Computed values

When AgAuSc2O4 [R-3m] is calculated with HSE06, the calculated bandgap is 2.66 eV.

When WMoSi [F-43m] (lattice fixed to that of WRuSi) is calculated with PW91, the calculated bandgap is 0.00 eV.